compound, symmetry, method, Sommerfeld constant [mJ/(mol K²)]
CrRh3, P63/mmc, PBEsol+DMFT, 19.112
Mn4AlFeCo2C8, C2, PBEsol+DMFT, 30.08